{"formula": "ZrNbFe4", "sg": "F-43m", "xc": "DFT-r2SCAN", "permittivity at 633 nm (ε1)": -0.88, "permittivity at 633 nm (ε2)": 31}